First-principles data

Within DFT-r2SCAN, a neutral O vacancy defect in TiNb2O7 in Cm (site 2a at 0.5 0 -0.0, O-rich) (remark: Another defect let the crystal relax to a form that is 3 meV per atom lower, so the crystal is unstable at 0 K, and these numbers are for the undistorted form) is found to have an unrelaxed E_form of 4.53 eV.
the (101) ZnMnCrS4 surface in Imma (top layer Zn, then 4 S) was studied in DFT-r2SCAN, where its work function equals 6.3 eV.
LuSc3N2O3 in Cm was studied in SevenNet-l3i5 (machine-learned potential), where its ΔH_f equals -2.7 eV per atom.
TlSnCl3 in Cmcm was studied in DFT-HSE06, where its computed electronic band gap equals 2.6 eV.